Simulation summary

When rhombohedral Sr₂NiCu in R3m is calculated with HSE06 hybrid DFT, the density of states within about 0.2 eV of the Fermi level is 0.671 states/eV per atom.

We ran vdW-DF-cx on cubic Ti₃Sn in Pm3̄m and found that its density of states within about 0.2 eV of the Fermi level is 1.471 states/eV per atom.

We ran DFT (PBEsol) on TiNiCu4Al2 in Pmmm and found that its density of states within about 0.2 eV of the Fermi level is 0.600 states/eV per atom.

When ZrPdSi2 in R-3m is calculated with MS2, the density of states within about 0.2 eV of the Fermi level is 0.256 states/eV per atom and the mean Fermi velocity is 5.325 10⁵ m/s.

We ran r2SCAN-L on PtNiCuAl3 in P4mm and found that its density of states within about 0.2 eV of the Fermi level is 0.309 states/eV per atom.

When tetragonal Zr₂ZnIn in I4/mmm is calculated with HSE06 hybrid DFT, the density of states within about 0.2 eV of the Fermi level is 0.621 states/eV per atom and the mean Fermi velocity is 4.730 10⁵ m/s.

We ran DFT (PBEsol) on rhombohedral Pd₄Mo in R3̄m and found that its density of states within about 0.2 eV of the Fermi level is 0.732 states/eV per atom, its Drude plasma energy (mean over directions) is 4.087 eV, its Drude plasma energy (in the basal plane) is 4.263 eV, its Drude plasma energy (along c) is 3.712 eV, its resistivity times mean free path, ρλ (mean over directions) is 12.34 10⁻¹⁶ Ω m² and its resistivity times mean free path, ρλ (in the basal plane) is 11.39 10⁻¹⁶ Ω m².

When cubic SrAu₂ in Fd3̄m is calculated with revTPSS, the density of states within about 0.2 eV of the Fermi level is 0.670 states/eV per atom.